Task: estimate the r²SCAN result for V2CSe (P6_3/mmc).
Answer: total magnetic moment per atom 0.0 μ_B/atom